Computed values

We ran r2SCAN on tetragonal Al3InAg4La2 (#115) and found that its plasma frequency is 4.79 eV, its v_F,rms is 5.66 ×10⁵ m/s, its resistivity–mean free path product (ρλ) is 13.2 ×10⁻¹⁶ Ω m², its lowest free-carrier plasma energy is 4.31 eV, its Drude plasma energy (maximum over directions) is 5.01 eV and its product of resistivity and electron mean free path along the most favourable axis is 11.8 ×10⁻¹⁶ Ω m².

When rhombohedral W2ZrN3 (#155) (same cell size and shape as TiW2N3) is calculated with HSE03+SOC, the calculated energy gap is 0.00 eV.